Simulation summary

According to r²SCAN, monoclinic CrPd6Cu2 (C2/m) has a magnitude of the Cu quadrupole coupling constant of 4.99 MHz and a highest Cu NQR frequency of 2.53 MHz.
At the r2SCAN+rVV10 level, monoclinic Na2CaRuCl8 (P2/m) shows a magnitude of the Ca quadrupole coupling constant of 4.48 MHz, a highest Ca NQR frequency of 0.900 MHz, an EFG tensor eigenvalue V_zz for Ru of 18.2 ×10²¹ V/m², an EFG asymmetry parameter η at the Ru site of 0.06, a magnitude of the Ru quadrupole coupling constant of 202 MHz and a highest Ru NQR frequency of 60.6 MHz.
According to r2SCAN+rVV10, tetragonal NpOCl4 (I4/m) has a magnitude of the Cl quadrupole coupling constant of 15.7 MHz and a highest Cl NQR frequency of 7.88 MHz.
According to r²SCAN, tetragonal CaRu4Sn6 (I-42m) has a magnitude of the Ru quadrupole coupling constant of 64.1 MHz and a highest Ru NQR frequency of 18.7 MHz.
At the r2SCAN+U+rVV10 level, rhombohedral K2NaVI6 (R-3) shows a magnitude of the Na quadrupole coupling constant of 0.370 MHz, a highest Na NQR frequency of 0.185 MHz, an EFG tensor eigenvalue V_zz for V of 6.84 ×10²¹ V/m², an EFG asymmetry parameter η at the V site of 0.00, a magnitude of the V quadrupole coupling constant of 8.60 MHz and a highest V NQR frequency of 1.84 MHz.
According to r²SCAN, tetragonal SrPtZnGe2 (I-4m2) has a magnitude of the Zn quadrupole coupling constant of 3.12 MHz, a highest Zn NQR frequency of 0.937 MHz, an EFG tensor eigenvalue V_zz for Ge of 5.67 ×10²¹ V/m², a magnitude of the Ge quadrupole coupling constant of 26.9 MHz and a highest Ge NQR frequency of 4.47 MHz.
According to r²SCAN, hexagonal TiMoAs (P-62m) has a magnitude of the Mo quadrupole coupling constant of 1.84 MHz and a highest Mo NQR frequency of 0.549 MHz.
According to r²SCAN, tetragonal ScTaIr6 (P4/mmm) has a magnitude of the Ta quadrupole coupling constant of 224 MHz and a highest Ta NQR frequency of 48.0 MHz.